{"formula": "C16H14N3O4Re", "sg": "No. 4", "xc": "r2SCAN+rVV10", "unit cell volume (Z = 2) [Å³]": 808.6, "volume per atom [Å³]": 10.64}
{"formula": "delta′-NbN", "sg": "P63/mmc", "xc": "PET-OMAD-S (machine-learned potential)", "unit cell volume (4 atoms) [Å³]": 41.80}
{"formula": "SiGeO4", "sg": "No. 173", "xc": "MACE-MPA-0+D3(BJ) (machine-learned potential)", "unit cell volume (12 atoms) [Å³]": 200.5}
{"formula": "BaCa2Zn2", "sg": "No. 65", "xc": "DFT-PBEsol", "unit cell volume [Å³]": 317.8, "number of formula units Z": 2, "volume per atom [Å³]": 31.78}
{"formula": "K2GeH6", "sg": "Fm-3m", "xc": "DFT-r2SCAN", "unit cell volume (36 atoms) [Å³]": 484.8}
{"formula": "B1 LiBr", "xc": "DFT-PBE", "unit cell volume [Å³]": 167.6, "number of atoms in the cell": 8}
{"formula": "delta-Y2S3", "xc": "DFT (LDA)", "unit cell volume [Å³]": 672.9, "number of formula units Z": 6}
{"formula": "wurtzite GaP", "sg": "No. 186", "xc": "DFT-HSE06", "unit cell volume [Å³]": 81.33, "number of formula units Z": 2, "volume per atom [Å³]": 20.33}